## Sr2Sn (space group Pnma)
DFT-r2SCAN results
unit cell volume (12 atoms): 459.6 Å³